At the Boltzmann transport at a constant relaxation time (r2SCAN's bands fitted to HSE06's, with spin-orbit coupling) level, Hf1 Se1 [No. 187] shows a constant-relaxation-time thermoelectric power for 10²⁰ holes/cm³ at 300 K of 42 uV/K, an n-type power factor anisotropy at 300 K (best-axis peak over worst-axis value at the same doping) of 1.4, an n-type Nv*K* at 300 K and a carrier density of 10²⁰ cm⁻³ of 7.6 and a p-type Fermi surface complexity factor Nv*K* at 10²⁰ cm⁻³ and 300 K of 2.5.